Simulation summary

Q: What does WC give for AgTaW$_2$ [Fm-3m, cubic]?
A: The volume of the unit cell (Z = 4) is 263.1 Å³ and the volume per atom is 16.45 Å³.